Simulation summary

Formula; Space group; System; Method; Cation-site H2O adsorption energy [eV]; Cation-site NH3 adsorption energy [eV]; ΔΔE_ads(H2O − NH3) at a metal/metalloid ion site [eV]
gallium(III) molybdate; R-3c, No. 167; (10-14) facet, on: cation; r²SCAN+U; -1.05; -1.39; 0.34